1. In(NO3)3 (indium nitrate) (Cc, #9): r²SCAN electron Fröhlich coupling constant 15.5, hole Fröhlich coupling constant 16.1, average LO phonon energy 39 meV
2. Co6Nb2B (Fm-3m, #225): r²SCAN elastic tensor component C11 356 GPa, elastic tensor component C12 155 GPa, elastic tensor component C44 110 GPa
3. ZnGeO3 (R-3): r²SCAN E_form -1.74 eV per atom
4. C10H2CuF12O4 (P-1), at 4 GPa: DFT-LDA largest single-site spin moment (m_max) 0.534 Bohr magnetons